According to hybrid DFT (HSE06), Cl6 In1 K1 Sn1 (P312) has a theoretical electronic band gap of 3.6 eV.
According to hybrid DFT (HSE06), Sr2CdBr6 (P-3) has a theoretical electronic band gap of 3.9 eV.
According to hybrid DFT (HSE06), Cd2 Se1 Te2 Zn1 (Cmc21) has a theoretical electronic band gap of 1.8 eV.
At the LAK level, Pt2 Rh1 Zn4 (I4/mmm) shows a theoretical electronic band gap of 0.0 eV.
According to r²SCAN+D3(BJ), As1 F4 P3 Sr4 (Cm) has a theoretical electronic band gap of 0.0 eV.
At the DFT (PBEsol) level, Cd5 S1 Se1 Te3 (010) (Cm) (4.4 Å thick) shows a theoretical electronic band gap of 2.0 eV.
At the DFT (r2SCAN) level, Ca3 La1 Te4 (Pm-3m) shows a theoretical electronic band gap of 0.0 eV.
At the DFT (r2SCAN) level, Si30BC28N (P3) shows a theoretical electronic band gap of 2.3 eV.
At the PBEsol+SOC level, C2 Hf1 Nb1 (P4/mmm) shows a theoretical electronic band gap of 0.0 eV.
At the hybrid DFT (HSE06) level, Ag2 Ni1 O2 Se2 Sr2 (I4/mmm) shows a theoretical electronic band gap of 1.7 eV.
According to vdW-DF-cx, Cu2 Ir4 Ti1 Zr1 (P4/mmm) (superlattice with 1/1 periodicity) has a theoretical electronic band gap of 0.0 eV.
At the DFT (r2SCAN) level, Ba2 Cu1 O6 Te1 (C2/m) shows a theoretical electronic band gap of 1.1 eV.
According to hybrid DFT (HSE06), As1 Au1 Te4 (C2/m) (uniaxial strain ε = -1.5% along [100]) has a theoretical electronic band gap of 0.0 eV.